First-principles data

## C16H13AuCl4N2 in No. 7
r2SCAN+rVV10 results
volume of the unit cell (72 atoms): 854.6 Å³
volume per atom: 11.87 Å³

## Tl2TbYS4 in No. 10
r2SCAN+rVV10 results
unit cell volume: 206.6 Å³
number of atoms in the cell: 8